{"compound": "Y3Fe2Al3O12 garnet", "method": "r²SCAN+U", "calculated VBM–CBM gap [eV]": 3.14}
{"compound": "Pb2ZnSnSe4", "space_group": "R-3m, #166", "method": "DFT-PBEsol", "compression modulus [GPa]": 59}
{"compound": "AcSCl", "space_group": "F-43m, #216", "method": "DFT-r2SCAN", "optical dielectric constant calculated with r2SCAN": 4.36}
{"compound": "orthorhombic copper germanate", "method": "DFT-PBE", "E_f [eV per atom]": -1.16}
{"compound": "HfMnGe", "space_group": "I4/mmm, #139", "method": "DFT-r2SCAN", "λ_dip (reflectance) [nm]": 500, "minimum reflectance of the dip [%]": 40}
{"compound": "K3AgMn2Cl8", "space_group": "P-3m1", "method": "r²SCAN+U+rVV10", "conduction-band density-of-states effective mass [mₑ]": 0.53, "effective conduction band density of states (300 K) [cm⁻³]": 9.8e+18, "CB1–CB2 separation within the CBM spin channel [eV]": 0.60, "mh* [mₑ]": 2.8, "mh* (DOS) [mₑ]": 5.0, "valence-band effective DOS at 300 K [cm⁻³]": 2.8e+20}
{"compound": "Zr4PtC2", "space_group": "Cmcm", "method": "DFT-r2SCAN", "44 component of the elastic stiffness tensor in Voigt notation [GPa]": 88.5, "55 component of the elastic stiffness tensor in Voigt notation [GPa]": 104, "66 component of the elastic stiffness tensor in Voigt notation [GPa]": 120}
{"compound": "Mg2InSbN4", "space_group": "Pmn21, #31", "system": "Mg_In", "method": "r²SCAN with HSE06 band edges", "emission linewidth at 300 K for electron capture by the 0 charge state [eV]": 0.40}
{"compound": "mercury sulfide", "space_group": "Fddd, #70", "method": "r²SCAN+rVV10", "mean Hg Bader volume [Å³]": 29.6, "mean S Bader volume [Å³]": 28.4}
{"compound": "RbLiNpCl6", "space_group": "P-31c", "method": "r²SCAN+rVV10 shifted to the HSE06 gap", "direct optical absorption onset E_onset at 1 μm⁻¹ [eV]": 3.74, "calculated onset–gap separation (E_onset − E_gap) [eV]": 0.01, "direct optical absorption onset E_onset at 10 μm⁻¹ [eV]": 4.95, "linear absorption coefficient (direct transitions, 589 nm) [per μm]": 0.00, "ideal solar cell efficiency for a 0.5 μm thick absorber with direct absorption only [%]": 0.3}
{"compound": "C5H3BrO2", "space_group": "P21/c, #14", "method": "r²SCAN+rVV10", "b-axis hole effective mass [mₑ]": 4.3, "hole mass 15° off the c-axis [mₑ]": 4.7, "hole effective mass at 15° from the a* axis [mₑ]": 20}
{"compound": "gamma-sodium aluminate", "method": "DFT-r2SCAN", "principal EFG component Vzz at the Na site [×10²¹ V/m²]": -1.41, "asymmetry parameter η of the Na EFG tensor": 0.81, "magnitude of the Na quadrupole coupling constant [MHz]": 3.55, "highest Na NQR frequency [MHz]": 1.96, "principal EFG component Vzz at the Al site [×10²¹ V/m²]": 0.45, "asymmetry parameter η of the Al EFG tensor": 0.79}